| crystal | space group | functional | result |
|---|---|---|---|
| Li2Ga2Se3Te | C2 | PBEsol+D3(BJ) | cell volume V 378.2 Å³; number of formula units Z 2 |
| LaAg2GeSi | I4mm | SevenNet-l3i5 (machine-learned potential) | cell volume V (Z = 2) 207.4 Å³ |
| YNiAl2 | Cmcm | HSE06+D3 | cell volume V 269.3 Å³; number of formula units Z 4 |
| Nb3W2 | Fmmm | PBEsol | cell volume V 333.4 Å³; number of formula units Z 4; volume per atom 16.67 Å³ |
| Sr3In2O4Te2 | R-3m | rVV10 | cell volume V (hexagonal axes, 33 atoms) 689.5 Å³ |
| BiScO3 | P4mm | PBE | cell volume V (Z = 1) 74.72 Å³; volume per atom 14.94 Å³ |
| Lu3Pd2PtP3 | Amm2 | r²SCAN | cell volume V 307.1 Å³; number of formula units Z 2; volume per atom 17.06 Å³ |
| Ti3Al | P63/mmc | PET-MAD-S 1.6 (machine-learned potential) | cell volume V (Z = 2) 133.3 Å³ |
| In2TeSe4 | C2/m | r²SCAN+rVV10 | cell volume V (Z = 2) 401.4 Å³ |
| V2CoIrGe2 | Pm | r²SCAN | cell volume V (Z = 4) 359.3 Å³; volume per atom 14.97 Å³ |
| KSr3RuO6 | R-3c | r²SCAN | cell volume V (hexagonal axes, 66 atoms) 979.4 Å³; volume per atom 14.84 Å³ |
| In3Al2P4Sb | Imm2 | r²SCAN+D3(BJ) | cell volume V 496.7 Å³; number of formula units Z 2 |